DFT results

DFT (r2SCAN) run on monoclinic ordered CuGa0.5Al0.5O5As (space group P21) finished: spacing between the uppermost valence band and the next one of like spin = 0.01 eV
DFT (r2SCAN) run on La4CrOSe6 (space group Pmn21) finished: spacing between the uppermost valence band and the next one of like spin = 0.05 eV
DFT (r2SCAN) run on EuMnOSe (space group Cmc21) finished: spacing between the uppermost valence band and the next one of like spin = 0.00 eV
r²SCAN+U run on monoclinic CaYV2O6 (space group Pc) finished: spacing between the uppermost valence band and the next one of like spin = 0.06 eV